First-principles data

TiMo₃Sn₂ [P3m1] | r²SCAN | conventional cell volume 1689 Å³ | number of formula units Z 13
Pb₂LaNbO₆ [I4/m] | MACE-MPA-0 (machine-learned potential) | conventional cell volume (20 atoms) 314.8 Å³ | volume per atom 15.74 Å³
Cd₄SSe₂Te [P4̄m2] | PBEsol | conventional cell volume 229.7 Å³ | number of formula units Z 1
LuGeS [P4/nmm] | r²SCAN | conventional cell volume (Z = 2) 118.1 Å³